Simulation summary

1. C14H14B2CuN2O8S4 in P-1: r2SCAN+rVV10 nearest-neighbour H–O distance 0.97 Å, nearest-neighbour N–H distance 1.04 Å, nearest-neighbour H–C distance 1.08 Å, nearest-neighbour C–O distance 1.23 Å, nearest-neighbour B–O distance 1.35 Å, first-neighbor distance r(C–C) 1.38 Å
2. Sr3Au2Zn2P4 in P-3m1: DFT-HSE06 computed VBM–CBM gap 0.00 eV
3. LaScRh2Te2 in P-4m2: GW (G0W0@HSE06) computed lowest direct bandgap 1.028 eV
4. La4PdAg3(110) surface in P4/mmm, thickness t = 7.9 Å: DFT-HSE06 computed VBM–CBM gap 0.00 eV
5. HfZrMoCu in F-43m: DFT (LDA) density of electronic states g(E) within roughly 0.2 eV on either side of the Fermi level 0.696 states/eV per atom, ⟨vF⟩ 4.332 10⁵ m/s
6. Mg4TeSe2S(102) surface in I-42m: DFT-r2SCAN valence band maximum below the vacuum level 6.15 eV
7. Cu3CoCl2F6 in C2/m: r2SCAN+U mean Bader basin volume V_Bader of Cu 9.8 Å³, mean Bader basin volume V_Bader of Co 9.8 Å³, mean Bader basin volume V_Bader of Cl 23.7 Å³, mean Bader basin volume V_Bader of F 13.5 Å³
8. orthorhombic copper monotelluride (001) deposited on orthorhombic InGaN2(010) [wurtzite (10-10)]: r2SCAN+rVV10 shortest nearest-neighbor distance across the interface 2.74 Å, interface dipole 0.00 eV
9. In2Cr2TiS6 in C2/m: DFT-r2SCAN magnetic moment per atom 0.00 μ_B/atom
10. nickel(001)/lanthanum indate (010) (orthorhombic perovskite structure): r2SCAN+rVV10 vertical distance across the interface 1.59 Å
11. V12Ge3As in Pmmm: DFT-r2SCAN number of 4s electrons per arsenic atom in filled states 1.5, occupied As 4s band center relative to the Fermi level -12.51 eV, number of 4p electrons per arsenic atom in filled states 3.8, occupied As 4p band center relative to the Fermi level -4.80 eV
12. Rh3Cu2Sb in P-3m1: DFT-r2SCAN V/N 14.0 Å^3/atom
13. Hf2ON2 in P1: r2SCAN shifted to the HSE06 gap long-wavelength index of refraction 2.48, electronic contribution to the dielectric constant 6.16, n at 589 nm 2.58, static electronic birefringence 0.032, birefringence at 589 nm 0.039, νd 20
14. Ba4Rh3ZrO12 in R-3m: DFT-r2SCAN density of states at the Fermi energy 0.34 per eV per atom
15. AgCd2GaSe4 in I-42m, Si_Ga, defect formation energy minimized over growth conditions: r2SCAN+rVV10 with HSE06 band edges midgap formation energy 0.31 eV
16. RbCeIn2Cl6 in R3: r2SCAN+U ΔE_hull 54 meV atom⁻¹, ρ 3.11 g/cc